r2SCAN+rVV10 predicts that C22H12Br4FeO2S16 (P1) has a degree of spin polarization of the current of 2 %.
r2SCAN+U+rVV10 gives Cs2LiNiCl6 (P-3m1) a degree of spin polarization of the current of 100 %.